hexagonal YInO3 (P6_3cm, no. 185); r2SCAN+SOC; valence spin splitting: 1 meV; conduction spin splitting: 0.00 meV
P2S5 (C2/c, no. 15); r2SCAN+SOC; valence spin splitting: 0.00 meV; valence spin splitting coefficient α: 0.00 eV Å; conduction spin splitting: 0.00 meV; conduction spin splitting coefficient α: 0.00 eV Å
SrAg2Se2 (I4/mmm, no. 139); r2SCAN+SOC; valence spin splitting: 0.00 meV; valence spin splitting coefficient α: 0.00 eV Å; conduction spin splitting: 0.00 meV; conduction spin splitting coefficient α: 0.00 eV Å
matlockite (PbClF) (P4/nmm); r2SCAN+SOC; valence spin splitting: 0.00 meV; valence spin splitting coefficient α: 0.00 eV Å; conduction spin splitting: 0.00 meV; conduction spin splitting coefficient α: 0.00 eV Å
C11H12Cl2 (P-1, no. 2); r2SCAN+SOC; valence spin splitting: 0.00 meV; valence spin splitting coefficient α: 0.00 eV Å; conduction spin splitting: 0.00 meV; conduction spin splitting coefficient α: 0.00 eV Å
SrNi(CN)4·5H2O (C2/m, no. 12); r2SCAN+SOC; valence spin splitting: 0.00 meV; valence spin splitting coefficient α: 0.00 eV Å; conduction spin splitting: 0.00 meV; conduction spin splitting coefficient α: 0.00 eV Å
AlSnSbO6 (P-31c, no. 163); r2SCAN+SOC; valence spin splitting: 0.00 meV; valence spin splitting coefficient α: 0.00 eV Å; conduction spin splitting: 0.00 meV; conduction spin splitting coefficient α: 0.00 eV Å
Na2Cd3O4 (C2/m, no. 12); r2SCAN+SOC; valence spin splitting: 0.00 meV; valence spin splitting coefficient α: 0.00 eV Å; conduction spin splitting: 0.00 meV; conduction spin splitting coefficient α: 0.00 eV Å
KH4C2PO6 (P2_1, no. 4); r2SCAN+SOC; valence spin splitting: 0.00 meV; conduction spin splitting: 0.00 meV
C2H5CdN3O5S (P-1, no. 2); r2SCAN+SOC; valence spin splitting: 0.00 meV; valence spin splitting coefficient α: 0.00 eV Å; conduction spin splitting: 0.00 meV; conduction spin splitting coefficient α: 0.00 eV Å
NaSCN·2H2O (P-1, no. 2); r2SCAN+SOC; valence spin splitting: 0.00 meV; valence spin splitting coefficient α: 0.00 eV Å; conduction spin splitting: 0.00 meV; conduction spin splitting coefficient α: 0.00 eV Å
C16H18BrNO2 (P2_1, no. 4); r2SCAN+SOC; valence spin splitting: 1 meV; conduction spin splitting: 0.00 meV
Ca3Ag2Br8 (C2/m, no. 12); r2SCAN+SOC; valence spin splitting: 0.00 meV; valence spin splitting coefficient α: 0.00 eV Å; conduction spin splitting: 0.00 meV; conduction spin splitting coefficient α: 0.00 eV Å
CdGaSbSe (R3m); r2SCAN+SOC; valence spin splitting: 0.00 meV; conduction spin splitting: 0.00 meV
CuAlHfS4 (Imma, no. 74); r2SCAN+SOC; valence spin splitting: 0.00 meV; valence spin splitting coefficient α: 0.00 eV Å; conduction spin splitting: 0.00 meV; conduction spin splitting coefficient α: 0.00 eV Å
RbNa2CuO2 (I4mm); r2SCAN+SOC; valence spin splitting: 0.00 meV; conduction spin splitting: 0.00 meV
Li3Y3ZrSe8 (R-3m, no. 166); r2SCAN+SOC; valence spin splitting: 0.00 meV; valence spin splitting coefficient α: 0.00 eV Å; conduction spin splitting: 0.00 meV; conduction spin splitting coefficient α: 0.00 eV Å
K4Sr2TiP4 (Cc, no. 9); r2SCAN+SOC; valence spin splitting: 0.00 meV; conduction spin splitting: 1 meV
LiAuBr4 (P2_1/c, no. 14); r2SCAN+SOC; valence spin splitting: 0.00 meV; valence spin splitting coefficient α: 0.00 eV Å; conduction spin splitting: 0.00 meV; conduction spin splitting coefficient α: 0.00 eV Å
C10H10Br2CdN2 (Pnnm, no. 58); r2SCAN+SOC; valence spin splitting: 0.00 meV; valence spin splitting coefficient α: 0.00 eV Å; conduction spin splitting: 0.00 meV; conduction spin splitting coefficient α: 0.00 eV Å
Tl3Sr2BiO8 (R3m, no. 160); r2SCAN+SOC; valence spin splitting: 16 meV; conduction spin splitting: 33 meV; conduction spin splitting coefficient α: 0.42 eV Å
Ba5V2O4S8 (Cmce, no. 64); r2SCAN+SOC; valence spin splitting: 0.00 meV; valence spin splitting coefficient α: 0.00 eV Å; conduction spin splitting: 0.00 meV; conduction spin splitting coefficient α: 0.00 eV Å
C7H3Cl2N (C2/m); r2SCAN+SOC; valence spin splitting: 0.00 meV; valence spin splitting coefficient α: 0.00 eV Å; conduction spin splitting: 0.00 meV; conduction spin splitting coefficient α: 0.00 eV Å
YHf2F11 (Ibam); r2SCAN+SOC; valence spin splitting: 0.00 meV; valence spin splitting coefficient α: 0.00 eV Å; conduction spin splitting: 0.00 meV; conduction spin splitting coefficient α: 0.00 eV Å